Calculated properties

r2SCAN gives Sn2Pd4Ti3 [P-3m1, no. 164] a D_calc of 8.96 g/cc.

r2SCAN+rVV10 gives SiAlBON glass (24.2 at.% Si, 9 at.% Al, 7.8 at.% B, 30.1 at.% O and 28.9 at.% N) (remark: a learned potential made the glass) a material density of 2.680 g/cc, a Young's modulus E of 149.413 GPa, a ⟨CN_cation⟩ of 3.869, an avg. bond length of 1.689 Å and an E_form of -1.939 eV per atom.